{"compound": "MnCo2GaN", "space_group": "P4/mmm, No. 123", "method": "r²SCAN", "plasma energy [eV]": 3.60, "root-mean-square Fermi velocity [×10⁵ m/s]": 3.24, "resistivity–mean free path product (ρλ) [×10⁻¹⁶ Ω m²]": 13.3, "min. plasma freq. [eV]": 3.08, "largest principal value of ω_p [eV]": 4.47, "figure of merit ρλ along the optimal transport axis [×10⁻¹⁶ Ω m²]": 8.22}
{"compound": "RbICl6", "space_group": "C2/c", "method": "HSE", "computed direct gap E_g^dir [eV]": 3.03, "computed fundamental gap including spin–orbit effects [eV]": 2.56, "computed SOC-corrected minimum direct gap [eV]": 2.70}